First-principles data

| Crystal | Symmetry | System | Functional | Energy of formation [eV/atom] |
|---|---|---|---|---|
| YIn2Sc3O6 | C2/m | - | MACE-MPA-0 (machine-learned potential) | -2.15 |
| Au2Zn | I4/mmm | - | r2SCAN | -0.17 |
| Ce2LaGe | #11 | - | r2SCAN | -0.54 |
| BiTi3 | #167 | - | PBEsol | -0.18 |
| ordered W0.5Mo0.5Co3 | #25 | - | r2SCAN | 0.11 |
| Ni3PtGa4 | R3 | - | r2SCAN | -0.46 |
| B5N2P2As | Imm2 | - | r2SCAN | -0.24 |
| Ir3RuSm2 | #194 | - | r2SCAN | -0.70 |
| CdRb2GeS4 | #82 | - | SCAN | -1.00 |
| GaAg2MgSr | #44 | - | r2SCAN | -0.27 |
| Ni0.875Cr0.125O | #225 | disordered solid solution | r2SCAN+U | -1.27 |
| FeMoSc | #74 | - | r2SCAN | 0.00 |